DFT results

Formula, System, Functional, Holes' conductivity mass on HSE06's bands [mₑ]
chalcopyrite lithium gallium ditelluride, carriers: holes, "a thermal average over PBEsol's bands (fitted to HSE06's, with spin-orbit coupling)", 0.520